Simulation summary

Within r2SCAN, a film of amorphous Al0.8P0.2O1.7 on GaN (remark: a learned potential made the glass) is found to have an insulator density of 2.44 g/cm³ and an insulator's optical permittivity of 2.30.
a film of amorphous P0.8La0.2O2.3 on GaN was studied in r2SCAN (remark: a learned potential made the glass), where its insulator density equals 2.716 g/cm³ and its insulator's optical permittivity equals 2.275.